## intermetallic W4Mo3 (space group I4/mmm)
r2SCAN results
unit-cell volume (14 atoms): 220.9 Å³

## potassium magnesium chromium fluoride K2MgCrF6 (space group I4/mmm)
LDA+U results
unit cell volume: 258.7 Å³
number of atoms in the cell: 20
volume per atom: 12.94 Å³

## Ir3Ni2GeSi4 (space group Amm2)
PBEsol results
cell volume (20 atoms): 275.5 Å³

## intermetallic V3Ta2Al (space group P4/mmm)
HSE06 results
conventional cell volume (Z = 1): 90.81 Å³
volume per atom: 15.14 Å³

## niobium(V) oxide (space group C2/m)
r2SCAN results
volume of the conventional unit cell (Z = 2): 243.2 Å³
volume per atom: 17.37 Å³

## CdMnH2F8 (space group C2/m)
r2SCAN+U+rVV10 results
cell volume V: 279.8 Å³
number of atoms in the cell: 24
volume per atom: 11.66 Å³

## dititanium nitride (space group P63/mmc)
HSE12s+SOC results
unit cell volume: 74.39 Å³
number of formula units Z: 2
volume per atom: 12.40 Å³

## Co4GeSi3 (space group R3)
PET-MAD-S 1.6 (machine-learned potential) results
unit cell volume (hexagonal axes): 260.2 Å³
number of formula units Z: 3
volume per atom: 10.84 Å³

## strontium technetium oxide SrTcO3 (space group Pnma)
r2SCAN results
volume of the conventional unit cell (Z = 4): 247.4 Å³

## intermetallic Hf5Nb3In4 (space group Cm)
HSEsol results
volume of the unit cell (24 atoms): 482.9 Å³

## barium strontium tungsten oxide Ba2SrWO6 (space group Fm-3m)
r2SCAN results
unit cell volume (40 atoms): 638.4 Å³

## FeScGeSe5 (space group Cm)
r2SCAN+rVV10 results
conventional cell volume (Z = 4): 798.7 Å³
volume per atom: 24.96 Å³

## platinum cadmium tin antimonide Pt3Cd3SnSb (space group Pmm2)
PBE results
unit cell volume: 174.5 Å³
number of atoms in the cell: 8
volume per atom: 21.81 Å³

## hafnium disilicide (space group P4/nmm)
r2SCAN results
cell volume V: 99.66 Å³
number of atoms in the cell: 6

## HgSb4S8 (space group C2/c)
HSEsol results
unit cell volume: 2478 Å³
number of atoms in the cell: 104
volume per atom: 23.83 Å³

## Bi4STeSe4 (space group Cm)
rev-vdW-DF2 results
unit cell volume: 591.4 Å³
number of formula units Z: 2

## YAlTaNbO8 (space group P2)
SevenNet-0 (machine-learned potential) results
cell volume V: 143.1 Å³
number of atoms in the cell: 12

## intermetallic Nb2Co3Cu (space group Ama2)
PBEsol results
unit cell volume: 299.7 Å³
number of atoms in the cell: 24

## gallium scandium oxide GaScO3 (space group R-3)
PET-OMat-S (machine-learned potential) results
unit cell volume (hexagonal axes): 330.5 Å³
number of atoms in the cell: 30
volume per atom: 11.02 Å³

## BeZn3Se2S2 (space group Cmm2)
PBEsol results
conventional cell volume: 309.1 Å³
number of formula units Z: 2

## Mn2PdO6 (space group P-31m)
r2SCAN+U results
unit cell volume: 85.86 Å³
number of formula units Z: 1

## Y6Al2C (space group Fm-3m)
PET-OMAD-S (machine-learned potential) results
volume of the conventional unit cell (36 atoms): 884.9 Å³

## bismuth manganese oxide BiMn2O5 (space group Pbam)
AM05 results
cell volume V (Z = 4): 362.6 Å³
volume per atom: 11.33 Å³

## strontium calcium cadmium oxide SrCaCd2O4 (space group P4/mmm)
PBE results
unit cell volume: 125.5 Å³
number of formula units Z: 1
volume per atom: 15.69 Å³

## MnCo2In (space group Fm-3m)
MACE-MPA-0 (machine-learned potential) results
unit-cell volume (16 atoms): 218.4 Å³

## LiMn(CO3)(SO4) (space group P21)
r2SCAN+U results
conventional cell volume: 284.7 Å³
number of atoms in the cell: 22

## lithium gold bromide LiAuBr2 (space group R-3m)
SevenNet-0 (machine-learned potential) results
volume of the unit cell (hexagonal axes, Z = 3): 345.3 Å³

## L11 CoPt (space group R-3m)
r2SCAN results
unit cell volume (hexagonal axes): 80.34 Å³
number of formula units Z: 3
volume per atom: 13.39 Å³

## Be2B6O11 (space group P1)
r2SCAN results
unit cell volume (Z = 16): 2158 Å³

## Hg2Mn2SeTe3 (space group P3m1)
PBE results
cell volume: 231.8 Å³
number of atoms in the cell: 8
volume per atom: 28.97 Å³

## Ag3NbP2Cl2 (space group Fmm2)
r2SCAN+rVV10 results
volume of the unit cell: 666.0 Å³
number of atoms in the cell: 32
volume per atom: 20.81 Å³

## gallium vanadate (space group Cmmm)
HSE06 results
conventional cell volume: 117.1 Å³
number of atoms in the cell: 12